Simulation summary

We ran r2SCAN on HfTi3 (Pmmn) and found that its states at the Fermi level per eV per atom of its element (Hf 5d) is 0.41 and its states at the Fermi level per eV per atom of its element (Ti 3d) is 0.87.